Computed values

| Compound | Space group | System | Method | Result |
|---|---|---|---|---|
| rhombohedral Pt2Te2Se | R-3m, #166 | - | r²SCAN+rVV10 | electrons per atom (filled shells, Pt 5d) 8.7; band centre from the Fermi level (filled shells, Pt 5d) -3.90 eV; electrons per atom (filled shells, Te 5s) 1.9; band centre from the Fermi level (filled shells, Te 5s) -11.97 eV; electrons per atom (filled shells, Te 5p) 4.0; band centre from the Fermi level (filled shells, Te 5p) -3.94 eV |
| tetragonal Mg3Pt2Au | P4/mmm, #123 | -0.75% biaxial strain in the (110) plane | r²SCAN-L | volume 16.2 Å³ per atom |
| Er3SiO4(SeO3)2F | Pnna | - | r2SCAN meta-GGA | electron mass (along b) 1.4 m_e; electron mass (along c) 4.7 m_e; electron mass (along a) 38 m_e |
| monoclinic LiSr2LaTe4 | P2/m, #10 | - | r²SCAN+rVV10 | energy above hull 47 meV/atom; cohesive energy 4.25 eV/atom; density 5.00 g/cm³; formation energy with spin-orbit coupling -1.777 eV/atom |
| orthorhombic CaSbO2At | Cmcm, #63 | - | r2SCAN meta-GGA | volume 21.5 Å³ per atom |
| monoclinic Ta4MoS10 | Cm, #8 | - | r²SCAN+rVV10 | density 6.56 g/cm³; energy above competing phases -2 meV/atom; cohesive energy 5.84 eV/atom; states at Fermi level 0.23 per eV per atom |
| orthorhombic Ca2Co3RuGa3Ge | Pmm2, #25 | - | r2SCAN meta-GGA | density 6.22 g/cm³; energy above competing phases 138 meV/atom; cohesive energy 3.98 eV/atom; states at Fermi level 0.40 per eV per atom |
| trigonal BaSrMgF6 | P-31c, #163 | - | r2SCAN meta-GGA | bulk over shear modulus 2.57; longitudinal sound speed 4.58 km/s; transverse sound speed 2.32 km/s; mean sound speed 2.60 km/s; Debye temperature 298 K; minimum lattice thermal conductivity 0.76 W/(m K) |